DFT results

Calculations on famatinite-type InGa₃P₄ with DFT-r2SCAN yield a compression modulus of 82 GPa.
Calculations on Mn2FeNi (Pmm2) (at 6 GPa) with DFT-r2SCAN yield a lowest optical-branch frequency at the BZ center (negative for an imaginary mode) of 150.4 cm-1.
Calculations on SrMg4Pd (Cmcm) with DFT-r2SCAN yield a compression modulus of 38 GPa.
With DFT-r2SCAN, we obtain for MgNiIrSn (I4̄m2) an interband imaginary permittivity ε″ at 3 eV of 11 and an interband imaginary permittivity ε″ at 5 eV of 9.5.
With r2SCAN+rVV10 shifted to the HSE06 gap, we obtain for NaAuPaTe3 (P21/m) a high-frequency dielectric constant ε∞ of 9.81.
With DFT-PBEsol, we obtain for Zr₄NiGa (I422) a lowest optical-branch frequency at the BZ center (negative for an imaginary mode) of -37.36 cm-1.
With DFT-HSE06, we obtain for Li₂PbGeTe₂SSe (Cm) an average distance between S and its 3 nearest neighbours of 2.437 Å and an average distance between Te and its 3 nearest neighbours of 2.705 Å.
Calculations on amorphous Ge₂₀Te₁₂S₆₈ (at.%) with DFT-r2SCAN (remark: a learned potential made the glass) yield a static k value of 7.366.
With DFT-r2SCAN, we obtain for SrGeSeO₆ (P312) (temperature: 600 K) an a-axis lattice thermal conductivity of a single 100 nm grain of 5.3 W m-1 K-1, a single-grain lattice thermal conductivity κl (b axis, 100 nm grain) of 5.3 W m-1 K-1 and a c-axis lattice thermal conductivity of a single 100 nm grain of 2.4 W m-1 K-1.
Calculations on lithium niobate-type MgTiO₃ with SCAN (remark: doubtful) yield a CBM effective mass of 1.86 m0.
Calculations on W₃Si₂ (P4/mbm) (-2% biaxial strain parallel to (001)) with DFT-PBEsol yield a volume per atom of 14.0 Å3/atom.
Calculations on amorphous Ge23Se53S24 with r2SCAN+rVV10 (remark: a learned potential made the glass) yield an isochoric specific heat capacity from harmonic phonons at 100 K of 0.233 kJ/(kg K), an isochoric specific heat capacity from harmonic phonons at 150 K of 0.288 kJ/(kg K), an isochoric specific heat capacity from harmonic phonons at 200 K of 0.319 kJ/(kg K), an isochoric specific heat capacity from harmonic phonons at 250 K of 0.337 kJ/(kg K), an isochoric specific heat capacity from harmonic phonons at 300 K of 0.347 kJ/(kg K) and an isochoric specific heat capacity from harmonic phonons at 400 K of 0.359 kJ/(kg K).
With r2SCAN with HSE06 band edges, we obtain for the F_O defect in carlfriesite (CaTe₃O₈) (8f site at (0.1, 0.24, 0.12), most favorable growth conditions for the defect) a defect formation enthalpy with the Fermi energy at midgap of 0.46 eV.
With HSE06+SOC, we obtain for free carriers (electrons) in Ba₂TiSnO₆ (Fm3̄m) a S at carrier concentration 1e+18 cm⁻³ and T = 900 K of -811 μV/K, a S at carrier concentration 1e+19 cm⁻³ and T = 900 K of -614 μV/K and a S at carrier concentration 1e+20 cm⁻³ and T = 900 K of -420 μV/K.
Calculations on AlCuF₆ (R3̄) with DFT-PBEsol yield a magnetization M of 0.25 μB/atom.
With DFT-r2SCAN, we obtain for Sr₅Al₅Sn (P6̄m2) a compression modulus of 39 GPa.
With DFT-r2SCAN, we obtain for SrPbSiO₄ (P2₁2₁2₁) a principal component of the electric field gradient at the strontium site of 5.81 ×10²¹ V/m², a (Vxx − Vyy)/Vzz at the Sr site of 0.17, an unsigned quadrupole coupling constant (QCC) of Sr of 42.9 MHz, a highest zero-field quadrupole resonance frequency of the Sr nuclei of 7.13 MHz, a principal component of the electric field gradient at the lead site of -27.8 ×10²¹ V/m² and a (Vxx − Vyy)/Vzz at the Pb site of 0.49.
Calculations on AuZn₃ (P6₃/mmc) with DFT-r2SCAN yield an interband imaginary permittivity ε″ at 3 eV of 18 and an interband imaginary permittivity ε″ at 5 eV of 3.2.
With r2SCAN+rVV10, we obtain for Ba₂CaAl₂As₄ (C2/m) an energy above the hull (EAH) of 5 meV atom⁻¹, a cohesive energy (E_coh) of 4.10 eV/atom and a ρ of 4.62 g/cm3.
Calculations on Nb₃V₃Ir₂ (R32) with DFT-r2SCAN yield an average Bader volume of Nb of 14.4 Å3, an average Bader volume of V of 10.9 Å3 and an average Bader volume of Ir of 23.3 Å3.
With DFT-r2SCAN, we obtain for Na₂In₂B₂P₄O₁₆(OH)₂ (P2₁/c) a compression modulus of 68 GPa.
Calculations on Mg2ICl3 (P-3m1) with r2SCAN+rVV10 yield a principal component of the electric field gradient at the iodine site of 7.08 ×10²¹ V/m², a (Vxx − Vyy)/Vzz at the I site of 0.00, an unsigned quadrupole coupling constant (QCC) of I of 118 MHz, a highest zero-field quadrupole resonance frequency of the I nuclei of 35.3 MHz, a principal component of the electric field gradient at the chlorine site of -3.24 ×10²¹ V/m² and a (Vxx − Vyy)/Vzz at the Cl site of 0.69.
Calculations on Mn4Ga11 (P-1) with DFT-r2SCAN yield a mean net atomic charge of Mn from Bader analysis of 0.28 e and a mean net atomic charge of Ga from Bader analysis of -0.10 e.
Calculations on Y₂Fe₁₄B (P4₂/mnm) with HSE06+D3 yield a m_spin(Y) of 0.49 μB, a m_spin(Fe) of 3.15 μB and a m_spin(B) of 0.32 μB. In experiments on it, the ordered moment is 2.4 μB (for Fe, 4.2 K, 16k1 site, neutron diffraction).